With SevenNet-l3i5 (machine-learned potential), we obtain for rhombohedral IrInF₆ (R-3m) an average volume per atom of 19.4 Å³ per atom.